Calculated properties

Formula & Space group & Theory & Result \\
\hline
Mg$_2$BN$_2$Br & #166 & DFT (r2SCAN) & volume of the unit cell (hexagonal axes, 18 atoms) 258.1 Å³; volume per atom 14.34 Å³ \\
Hf$_{15}$IrGe$_{16}$ & #8 & DFT (PBEsol) & cell volume (Z = 2) 1140 Å³ \\
Mg$_7$NiMo$_{16}$O$_{32}$ & #35 & r2SCAN+U & conventional cell volume 1354 Å³; number of formula units Z 2 \\
BaSbAsO6 & P312 & DFT-LDA & cell volume V 127.7 Å³; number of atoms in the cell 9; volume per atom 14.19 Å³ \\
sodium ferrate(IV) (Na$_4$FeO$_4$) & #2 & r2SCAN+rVV10 & cell volume 231.5 Å³; number of formula units Z 2 \\
zinc blende cobalt(II) oxide & - & r2SCAN+U+rVV10 & cell volume (8 atoms) 93.92 Å³ \\
scheelite-type YAsO4 & I41/a & PET-MAD-S 1.6 (machine-learned potential) & unit cell volume 280.2 Å³; number of formula units Z 4 \\
Sr2FeTaO6 & P4/mmm & PET-OMat-S (machine-learned potential) & unit cell volume 130.4 Å³; number of atoms in the cell 10 \\
LuScIn4S8 & C2/m & DFT (r2SCAN) & unit-cell volume (28 atoms) 669.8 Å³ \\
Cd$_2$TiGeO$_6$ & #148 & hybrid DFT (HSE06) & volume of the conventional unit cell (hexagonal axes) 318.0 Å³; number of formula units Z 3 \\
SrTeF$_6$ & #148 & DFT (r2SCAN) & unit cell volume (hexagonal axes, 24 atoms) 329.0 Å³; volume per atom 13.71 Å³ \\
LiBe$_2$F$_5$ & #37 & r2SCAN+rVV10 & unit cell volume 553.0 Å³; number of atoms in the cell 32 \\
BaTaS$_3$ & #194 & r2SCAN+rVV10 & cell volume 231.9 Å³; number of atoms in the cell 10 \\
rock salt lead telluride & #225 & DFT (PBE) & unit cell volume 282.4 Å³; number of formula units Z 4 \\
Na$_2$MnI$_5$Br & #107 & hybrid DFT (HSE06) & volume of the conventional unit cell 746.0 Å³; number of formula units Z 2 \\
Ni3Sn-type La$_3$Al & - & DFT (PBE) & unit cell volume (Z = 2) 247.5 Å³ \\
Y$_2$Pd$_9$Sn & #123 & DFT (r2SCAN) & unit cell volume (12 atoms) 201.5 Å³ \\
YMnFeGe$_2$ & #119 & DFT (PBEsol) & cell volume 158.2 Å³; number of formula units Z 2 \\
CaFe$_5$P$_3$ & #63 & DFT (r2SCAN) & cell volume V (36 atoms) 500.8 Å³; volume per atom 13.91 Å³ \\
LaCo$_2$GeN & #63 & DFT (r2SCAN) & unit-cell volume 291.7 Å³; number of formula units Z 4 \\
Ca$_3$Pb & #221 & DFT-LDA & volume of the unit cell (Z = 1) 117.4 Å³ \\
Rb$_3$K$_3$Cd$_6$AsP$_5$ & #157 & DFT (PBEsol) & volume of the unit cell (18 atoms) 511.6 Å³ \\
bcc titanium & - & DFT (PBE) & unit cell volume (2 atoms) 34.52 Å³; volume per atom 17.26 Å³ \\
InGaAl3P5 & Imm2 & PBE+D4 & conventional cell volume 425.1 Å³; number of formula units Z 2 \\
MnNbZn$_6$ & #123 & DFT (PBEsol) & conventional cell volume 110.1 Å³; number of atoms in the cell 8 \\
Mg2InN & R-3m & r2SCAN+D3(BJ)-ATM & conventional cell volume (hexagonal axes, Z = 3) 200.3 Å³ \\
CuGaAl & #216 & r2SCAN+rVV10 & volume of the unit cell 185.4 Å³; number of atoms in the cell 12 \\
V$_2$Cu & #69 & DFT (PBEsol) & cell volume V 147.9 Å³; number of formula units Z 4; volume per atom 12.32 Å³ \\
Pb$_4$SnS$_5$ & #139 & DFT (PBE) & volume of the conventional unit cell (20 atoms) 534.6 Å³; volume per atom 26.73 Å³ \\
In$_2$GaP$_3$ & #156 & GFN1-xTB (tight binding) & volume of the conventional unit cell 149.3 Å³; number of formula units Z 1 \\
YZr$_4$Mn$_5$ & #123 & PET-OMat-S (machine-learned potential) & volume of the unit cell (Z = 1) 169.2 Å³; volume per atom 16.92 Å³ \\
Ba$_2$CoB$_2$O$_6$ & #166 & DFT (r2SCAN) & conventional cell volume (hexagonal axes, Z = 3) 409.3 Å³; volume per atom 12.40 Å³ \\